HSE06 gives MgO12P3TiW in Cc a computed min. direct gap of 1.77 eV.

r2SCAN predicts that Mn2Pd4Pt3 in C2/m has a Mn 3d orbital occupancy per atom of 5.4, an EF-referenced center of mass of the occupied Mn 3d partial DOS of -2.93 eV, a Pd 4d orbital occupancy per atom of 9.3, an EF-referenced center of mass of the occupied Pd 4d partial DOS of -2.79 eV, a Pt 5d orbital occupancy per atom of 9.1 and an EF-referenced center of mass of the occupied Pt 5d partial DOS of -3.05 eV.

r2SCAN+rVV10 gives AlGaN2 (100)/CoSi2 (110), which rearranged (remark: this method missed its lab check) a static dielectric constant ε⊥ of the film perpendicular to its plane of 8.76.

r2SCAN predicts that Ag2CaSi2 in I4/mmm has a computed Eg of 0.0 eV.

r2SCAN predicts that IrO3Ra in Pnma has a ΔEf of -1.8 eV/atom.

r2SCAN predicts that thallium dodecahydro-closo-dodecaborate (Tl2B12H12) in Fm-3 has an elastic tensor component C11 of 22.9 GPa, an elastic tensor component C12 of 11.4 GPa and an elastic tensor component C44 of 4.1 GPa.

r2SCAN+rVV10 predicts that cubic ZnS (110)/AlInN2 (100) [wurtzite (11-20)] has a separation work of 0.905 J m-2, a shortest film–substrate distance of 1.96 Å and an interface dipole potential of 1.16 eV.

r2SCAN+rVV10 predicts that LaScSe3 in Pnma (600 K) has a phonon frequency below which 50% of the heat is carried of 54 cm⁻¹ and a phonon frequency below which 90% of the heat is carried of 152 cm⁻¹.